DFT results

crystal, symmetry, method, remark, energy of mixing from Mg2C3 and Ca2C3 in the Pnnm structure [meV/atom]
Ca3MgC6, Pm, vdW-DF-cx, doubtful: it includes the strain energy of another functional's geometry, 9.280